DFT results

Q: What does DFT-r2SCAN give for La<sub>3</sub>Mg<sub>2</sub>Pt<sub>3</sub>In (space group Amm2)?
A: The free-carrier plasma energy without interband screening is 3.24 eV, the smallest eigenvalue of the unscreened plasma frequency tensor is 2.41 eV, the lowest plasmon frequency is 11.96 eV, the −ε<sub>1</sub>/ε<sub>2</sub> at 633 nm is 0.25, the solar absorptance α<sub>s</sub> (opaque) is 42 % and the luminous transmittance T<sub>lum</sub> for a 10 nm thin film is 31 %.

Task: estimate the DFT-r2SCAN result for AgAl<sub>4</sub> (space group I4/m).
Answer: free-carrier plasma energy without interband screening 9.54 eV, smallest eigenvalue of the unscreened plasma frequency tensor 9.15 eV, lowest plasmon frequency 15.31 eV, −ε<sub>1</sub>/ε<sub>2</sub> at 633 nm 0.96, solar absorptance α<sub>s</sub> (opaque) 16 % and luminous transmittance T<sub>lum</sub> for a 10 nm thin film 11 %

Task: estimate the r²SCAN+rVV10 result for SbAsP<sub>2</sub> (space group R3m).
Answer: free-carrier plasma energy without interband screening 2.36 eV, smallest eigenvalue of the unscreened plasma frequency tensor 1.92 eV, lowest plasmon frequency 18.04 eV, onset of interband transitions 0.33 eV, solar absorptance α<sub>s</sub> (opaque) 49 % and luminous transmittance T<sub>lum</sub> for a 10 nm thin film 14 %

Q: What does DFT-r2SCAN give for LiPd<sub>3</sub>Ga (space group Cmcm)?
A: The free-carrier plasma energy without interband screening is 5.90 eV, the smallest eigenvalue of the unscreened plasma frequency tensor is 5.70 eV, the −ε<sub>1</sub>/ε<sub>2</sub> at 633 nm is 0.63, the solar absorptance α<sub>s</sub> (opaque) is 34 %, the luminous transmittance T<sub>lum</sub> for a 10 nm thin film is 34 % and the hyperbolic bandwidth is 0.00 eV.

Q: What does DFT-r2SCAN give for RhAg<sub>8</sub> (space group I4/mmm)?
A: The free-carrier plasma energy without interband screening is 5.69 eV, the smallest eigenvalue of the unscreened plasma frequency tensor is 5.19 eV, the −ε<sub>1</sub>/ε<sub>2</sub> at 633 nm is 1.0, the solar absorptance α<sub>s</sub> (opaque) is 28 %, the luminous transmittance T<sub>lum</sub> for a 10 nm thin film is 29 % and the hyperbolic bandwidth is 0.00 eV.

Q: What does DFT-r2SCAN give for Cu<sub>3</sub>Ag (space group C2/c)?
A: The free-carrier plasma energy without interband screening is 8.71 eV, the smallest eigenvalue of the unscreened plasma frequency tensor is 8.59 eV, the −ε<sub>1</sub>/ε<sub>2</sub> at 633 nm is 1.7, the solar absorptance α<sub>s</sub> (opaque) is 18 %, the luminous transmittance T<sub>lum</sub> for a 10 nm thin film is 44 % and the hyperbolic bandwidth is 0.00 eV.

Q: What does DFT-r2SCAN give for CoPtSi<sub>4</sub> (space group P4/mmm)?
A: The free-carrier plasma energy without interband screening is 5.12 eV, the smallest eigenvalue of the unscreened plasma frequency tensor is 4.58 eV, the lowest plasmon frequency is 20.86 eV, the solar absorptance α<sub>s</sub> (opaque) is 48 %, the luminous transmittance T<sub>lum</sub> for a 10 nm thin film is 46 % and the hyperbolic bandwidth is 0.00 eV.

Q: What does DFT-r2SCAN give for Sr2Mg6Si3 (space group P-62m)?
A: The free-carrier plasma energy without interband screening is 2.42 eV, the smallest eigenvalue of the unscreened plasma frequency tensor is 1.83 eV, the lowest plasmon frequency is 12.16 eV, the solar absorptance α<sub>s</sub> (opaque) is 52 %, the luminous transmittance T<sub>lum</sub> for a 10 nm thin film is 21 % and the hyperbolic bandwidth is 0.00 eV.

Task: estimate the r²SCAN+rVV10 result for Sc<sub>4</sub>AsTe<sub>4</sub> (space group C2/m).
Answer: free-carrier plasma energy without interband screening 2.62 eV, smallest eigenvalue of the unscreened plasma frequency tensor 2.15 eV, lowest plasmon frequency 0.86 eV, extent of the optically clear region above the plasmon energy 0.20 eV, solar absorptance α<sub>s</sub> (opaque) 64 % and luminous transmittance T<sub>lum</sub> for a 10 nm thin film 37 %

Q: What does DFT-r2SCAN give for Zr<sub>3</sub>CoAl<sub>3</sub>Si<sub>2</sub> (space group P-62m)?
A: The free-carrier plasma energy without interband screening is 2.85 eV, the smallest eigenvalue of the unscreened plasma frequency tensor is 2.70 eV, the lowest plasmon frequency is 17.38 eV, the solar absorptance α<sub>s</sub> (opaque) is 47 %, the luminous transmittance T<sub>lum</sub> for a 10 nm thin film is 21 % and the hyperbolic bandwidth is 0.00 eV.

Q: What does DFT-r2SCAN give for Mg<sub>4</sub>PdSb (space group C2/c)?
A: The free-carrier plasma energy without interband screening is 3.37 eV, the smallest eigenvalue of the unscreened plasma frequency tensor is 2.91 eV, the lowest plasmon frequency is 11.71 eV, the −ε<sub>1</sub>/ε<sub>2</sub> at 633 nm is 0.16, the solar absorptance α<sub>s</sub> (opaque) is 40 % and the luminous transmittance T<sub>lum</sub> for a 10 nm thin film is 20 %.

Task: estimate the r²SCAN+rVV10 result for CaSnSe<sub>2</sub>F (space group P4/nmm).
Answer: free-carrier plasma energy without interband screening 4.15 eV, smallest eigenvalue of the unscreened plasma frequency tensor 0.13 eV, lowest plasmon frequency 3.55 eV, onset of interband transitions 1.43 eV, extent of the optically clear region above the plasmon energy 0.00 eV and solar absorptance α<sub>s</sub> (opaque) 60 %

Q: What does DFT-r2SCAN give for Y<sub>2</sub>Pt<sub>6</sub>B (space group R-3m)?
A: The free-carrier plasma energy without interband screening is 3.58 eV, the smallest eigenvalue of the unscreened plasma frequency tensor is 3.16 eV, the lowest plasmon frequency is 12.91 eV, the solar absorptance α<sub>s</sub> (opaque) is 44 %, the luminous transmittance T<sub>lum</sub> for a 10 nm thin film is 15 % and the hyperbolic bandwidth is 0.00 eV.

Q: What does DFT-r2SCAN give for Mg<sub>3</sub>InSn<sub>4</sub> (space group P4/mmm)?
A: The free-carrier plasma energy without interband screening is 8.30 eV, the smallest eigenvalue of the unscreened plasma frequency tensor is 6.67 eV, the lowest plasmon frequency is 12.60 eV, the −ε<sub>1</sub>/ε<sub>2</sub> at 633 nm is 1.3, the solar absorptance α<sub>s</sub> (opaque) is 17 % and the luminous transmittance T<sub>lum</sub> for a 10 nm thin film is 15 %.

Task: estimate the DFT-r2SCAN result for V<sub>3</sub>PtBe<sub>8</sub> (space group P3m1).
Answer: free-carrier plasma energy without interband screening 1.56 eV, smallest eigenvalue of the unscreened plasma frequency tensor 1.48 eV, lowest plasmon frequency 20.59 eV, solar absorptance α<sub>s</sub> (opaque) 44 %, luminous transmittance T<sub>lum</sub> for a 10 nm thin film 19 % and hyperbolic bandwidth 0.00 eV

Q: What does DFT-r2SCAN give for CuAg<sub>5</sub>Zn<sub>2</sub> (space group Amm2)?
A: The free-carrier plasma energy without interband screening is 8.14 eV, the smallest eigenvalue of the unscreened plasma frequency tensor is 7.62 eV, the −ε<sub>1</sub>/ε<sub>2</sub> at 633 nm is 4.2, the solar absorptance α<sub>s</sub> (opaque) is 13 %, the luminous transmittance T<sub>lum</sub> for a 10 nm thin film is 44 % and the hyperbolic bandwidth is 0.00 eV.